DFT results

Ba2 Cu1 O3 (Immm), biaxial ε_∥ = +1.5%, (001) plane
functional: GGA-PBEsol
volume: 16.9 Å³ per atom

Ag1 Ir1 La4 (F-43m)
functional: r²SCAN
computed band gap: 0.00 eV